Computed values

paramontroseite vanadium dioxide, [001]–[100] shear strain: +1.8% by GGA-PBEsol -> wavenumber of the lowest-lying optical phonon at the Brillouin zone centre (negative if imaginary) 56.67 1/cm
Sc₃Co₆ZnIn₂ (C2/m) by PET-OMat-S (machine-learned potential) -> wavenumber of the lowest-lying optical phonon at the Brillouin zone centre (negative if imaginary) 73.66 1/cm
GaAl₅P₆ (P-4m2), external pressure of 3 GPa by GGA-PBEsol -> wavenumber of the lowest-lying optical phonon at the Brillouin zone centre (negative if imaginary) 75.71 1/cm, mean phonon thermal conductivity κ_ph at a temperature of 300 K 42.01 W/m-K, phonon thermal conductivity perpendicular to the c-axis at 300 K 47.19 W/m-K, c-axis phonon thermal conductivity κ_ph at T = 300 K 31.63 W/m-K, Tr(κ_L)/3 at 300 K with zero isotopic mass variance 42.46 W/m-K
ordered In₀.₈Al₀.₂As (I-4m2) by GGA-PBEsol -> wavenumber of the lowest-lying optical phonon at the Brillouin zone centre (negative if imaginary) 43.15 1/cm
YZnSi (I4₁md) by SevenNet-l3i5 (machine-learned potential) -> wavenumber of the lowest-lying optical phonon at the Brillouin zone centre (negative if imaginary) 72.23 1/cm
TaVMo₂ (C2/m) by SevenNet-0 (machine-learned potential) -> wavenumber of the lowest-lying optical phonon at the Brillouin zone centre (negative if imaginary) 73.42 1/cm
Ca₂Au₂AsP (P3m1), [0001]–[11-20] shear strain: +3.6% by r²SCAN (remark: doubtful) -> wavenumber of the lowest-lying optical phonon at the Brillouin zone centre (negative if imaginary) 42.62 1/cm
CdNiC₂O₆ (R-3), (0001) biaxial strain, ε_∥ = +2%, ε_⊥ = 0 by SevenNet-0 (machine-learned potential) -> wavenumber of the lowest-lying optical phonon at the Brillouin zone centre (negative if imaginary) 115.6 1/cm
Cd5ZnSeS3Te2 (Cm), -3% biaxial strain in the (010) plane by GGA-PBEsol -> wavenumber of the lowest-lying optical phonon at the Brillouin zone centre (negative if imaginary) 29.33 1/cm
C₁₀H₁₂As₂ (P-1) by r2SCAN+D3(BJ) -> wavenumber of the lowest-lying optical phonon at the Brillouin zone centre (negative if imaginary) 31.27 1/cm
KMgCuS2 (P2/c) by PET-OMat-S+D3(BJ) (machine-learned potential) -> wavenumber of the lowest-lying optical phonon at the Brillouin zone centre (negative if imaginary) 16.56 1/cm
Ti₂Hg (I4/mmm) by PET-OMAD-S (machine-learned potential) -> wavenumber of the lowest-lying optical phonon at the Brillouin zone centre (negative if imaginary) 88.91 1/cm